First-principles data

Ga2Te5(101)/ScPdSb(110) heterojunction by r2SCAN+rVV10 with HSE06 band edges => barrier height for holes going from Ga2Te5 to ScPdSb -1.09 eV, barrier height for electrons going from ScPdSb to Ga2Te5 0.00644 eV
CsCdFe2Cl8 (space group P-1) by r2SCAN+U+rVV10 => electron effective mass 26.00 m0